Calculated properties

CsNaS [#129] by r2SCAN => volume of the unit cell 181.7 Å³, number of formula units Z 2, volume per atom 30.28 Å³
LaAlAs2O6 [#148] by r2SCAN => cell volume V (hexagonal axes, 30 atoms) 377.1 Å³
2H-tantalum disulfide by HSE06+D3(BJ) => unit cell volume (Z = 2) 107.7 Å³
CaLaMgTaO6 [#7] by r2SCAN => unit cell volume (Z = 2) 246.6 Å³